First-principles data

Compound, Symmetry, Method, Result
Ge-I, -, DFT-r2SCAN, fixed-lattice el-ph contribution to dE_g/dT at 300 K -0.19 meV/K; fixed-lattice el-ph contribution to ΔEg(ZPR) -25 meV; electron-phonon renormalization of the band gap at 300 K (fixed lattice) -67 meV
luzonite Ga₀.₇₅Al₀.₂₅As, -, DFT-r2SCAN, fixed-lattice el-ph contribution to dE_g/dT at 300 K -0.29 meV/K; fixed-lattice el-ph contribution to ΔEg(ZPR) -43 meV; electron-phonon renormalization of the band gap at 300 K (fixed lattice) -104 meV
Ag₂MgSnS₄, #82, DFT-r2SCAN, slope of Eg(T) at T = 300 K -0.31 meV/K; band gap ZPR -103 meV; band gap renormalization at 300 K -150 meV; change in band gap from 0 to 300 K -47 meV; average electronic permittivity εel 5.90
SrZnO₂, #62, DFT-r2SCAN, thermal expansion contribution to the band gap temperature coefficient at 300 K -0.20 meV/K; lattice expansion contribution to the zero-point renormalization of the band gap -39 meV; band gap shift at 300 K due to zero-point and thermal lattice expansion -76 meV
CaMg₅S₆, #12, DFT-r2SCAN, fixed-lattice el-ph contribution to dE_g/dT at 300 K -0.46 meV/K; fixed-lattice el-ph contribution to ΔEg(ZPR) -200 meV; electron-phonon renormalization of the band gap at 300 K (fixed lattice) -270 meV
alpha-ZnP2, P43212, DFT-r2SCAN, fixed-lattice el-ph contribution to dE_g/dT at 300 K -0.37 meV/K; fixed-lattice el-ph contribution to ΔEg(ZPR) -87 meV; electron-phonon renormalization of the band gap at 300 K (fixed lattice) -155 meV
RbAuTe, Pmma, DFT-r2SCAN, fixed-lattice el-ph contribution to dE_g/dT at 300 K -0.16 meV/K; fixed-lattice el-ph contribution to ΔEg(ZPR) -35 meV; electron-phonon renormalization of the band gap at 300 K (fixed lattice) -70 meV
orthorhombic perovskite YGaO₃, -, DFT-r2SCAN, thermal expansion contribution to the band gap temperature coefficient at 300 K -0.23 meV/K; lattice expansion contribution to the zero-point renormalization of the band gap -80 meV; band gap shift at 300 K due to zero-point and thermal lattice expansion -116 meV
ordered Ga₀.₇₅Al₀.₂₅N, #8, DFT-r2SCAN, thermal expansion contribution to the band gap temperature coefficient at 300 K -0.10 meV/K; lattice expansion contribution to the zero-point renormalization of the band gap -60 meV; band gap shift at 300 K due to zero-point and thermal lattice expansion -73 meV
M'-YTaO₄, -, DFT-r2SCAN, fixed-lattice el-ph contribution to dE_g/dT at 300 K -0.57 meV/K; fixed-lattice el-ph contribution to ΔEg(ZPR) -513 meV; electron-phonon renormalization of the band gap at 300 K (fixed lattice) -597 meV
CaIn2O4, Fd-3m, DFT-r2SCAN, thermal expansion contribution to the band gap temperature coefficient at 300 K -0.11 meV/K; lattice expansion contribution to the zero-point renormalization of the band gap -38 meV; band gap shift at 300 K due to zero-point and thermal lattice expansion -56 meV
LaYV₂O₈, #119, DFT-r2SCAN, fixed-lattice el-ph contribution to dE_g/dT at 300 K -0.55 meV/K; fixed-lattice el-ph contribution to ΔEg(ZPR) -441 meV; electron-phonon renormalization of the band gap at 300 K (fixed lattice) -531 meV